Crystal, Space group, Method, Atomic volume [A^3/atom]
CdReCO6, P-1, r2SCAN meta-GGA, 17.7
Tl4Ca3Mn2S7, P-3m1, r2SCAN meta-GGA, 24.8
K2Pb2Se3, I213, r2SCAN meta-GGA, 31.1
Li2MgSiPo4, I-4, r2SCAN meta-GGA, 33.9
Ti2CO, R-3m, DFT (PBE), 10.1
ilmenite-type MgSnO3, R-3, HSE06 hybrid DFT, 11.2
ilmenite CdSnO3, R-3, HSE06 hybrid DFT, 13.0
NdMnIr3B, P6/mmm, r2SCAN meta-GGA, 15.6